r2SCAN+rVV10 gives PaN(100) on a Sr₃GeO(010) substrate a minimum atom–atom distance between film and substrate of 2.11 Å and an interface dipole barrier of 0.45 eV.